* CdSn2As2 (R-3m, #166): HSE06 with spin-orbit coupling narrowing of HSE06's band gap by spin-orbit coupling 0.00 eV